compound, space group, method, result
Ta2K3AsSe11, "Cc, No. 9", rVV10, volume of the unit cell 1929 Å³; number of formula units Z 4
AuPd2Zr, "I4/mmm, No. 139", EAM (force field), volume of the unit cell 142.3 Å³; number of formula units Z 2; volume per atom 17.78 Å³
Pt2Ni7, "P-31m, No. 162", EAM (force field), volume of the unit cell (Z = 1) 103.3 Å³
ZnIn2, Fm-3m, r2SCAN meta-GGA, volume of the unit cell (12 atoms) 280.1 Å³
Ni3Au4, "I4/mmm, No. 139", r2SCAN meta-GGA, volume of the unit cell 203.4 Å³; number of formula units Z 2; volume per atom 14.53 Å³
Bi3Ba2, "C2/m, No. 12", r2SCAN meta-GGA, volume of the unit cell 393.6 Å³; number of atoms in the cell 10
CdCu2GeTeS3, "Cm, No. 8", r2SCAN meta-GGA, volume of the unit cell (16 atoms) 348.0 Å³
C4H22Cl3O10Pr, "P-1, No. 2", r²SCAN+rVV10, volume of the unit cell (80 atoms) 746.4 Å³
Sn2Pb2STe3, "P4/mmm, No. 123", DFT (PBEsol), volume of the unit cell (8 atoms) 243.4 Å³
PdYSrSe3, "Cmcm, No. 63", r2SCAN meta-GGA, volume of the unit cell 594.2 Å³; number of formula units Z 4; volume per atom 24.76 Å³
ZrSc2N2, "Immm, No. 71", r2SCAN meta-GGA, volume of the unit cell 141.9 Å³; number of atoms in the cell 10; volume per atom 14.19 Å³
NaAgTa2N4, I-4, DFT (PBEsol), volume of the unit cell (Z = 2) 237.1 Å³
Bi2SnAu2, "P21/m, No. 11", HISS, volume of the unit cell (Z = 2) 267.8 Å³
Mn3Ga4, Immm, SevenNet-l3i5 (machine-learned potential), volume of the unit cell (Z = 2) 205.0 Å³
Pt3Fe2Na, "P6/mmm, No. 191", r2SCAN meta-GGA, volume of the unit cell (Z = 1) 103.1 Å³
RbF·2H2O, "P4mm, No. 99", r²SCAN+rVV10, volume of the unit cell (Z = 1) 86.40 Å³
In3AsSe6, "P-1, No. 2", r2SCAN meta-GGA, volume of the unit cell 566.0 Å³; number of formula units Z 2
Y3SiN4F, I4/mcm, r2SCAN meta-GGA, volume of the unit cell (36 atoms) 436.0 Å³; volume per atom 12.11 Å³
HgCdTe2, "R3m, No. 160", PET-MAD-S 1.6 (machine-learned potential), volume of the unit cell (hexagonal axes) 424.2 Å³; number of formula units Z 3
Bi2S3O12, "P21/c, No. 14", r2SCAN meta-GGA, volume of the unit cell (Z = 4) 1023 Å³
Ni2CoNb3Si3, "P3m1, No. 156", MACE-MPA-0 (machine-learned potential), volume of the unit cell (9 atoms) 136.7 Å³; volume per atom 15.19 Å³
Co3Fe2Ni2, "R3m, No. 160", MEAM (force field), volume of the unit cell (hexagonal axes) 236.8 Å³; number of formula units Z 3; volume per atom 11.28 Å³
Nb7Ta2, "C2/m, No. 12", r²SCAN+rVV10, volume of the unit cell (18 atoms) 321.8 Å³
AlGa2InSb4, "I-4, No. 82", vdW-DF-cx, volume of the unit cell 496.8 Å³; number of formula units Z 2